When Y2In3Ga3N8 (space group P3m1) is calculated with r2SCAN, the volume of the unit cell is 234.0 Å³ and the number of atoms in the cell is 16. We ran MACE-MPA-0 (machine-learned potential) on alpha-quartz GeO2 (space group P3221) and found that its cell volume (Z = 3) is 129.3 Å³.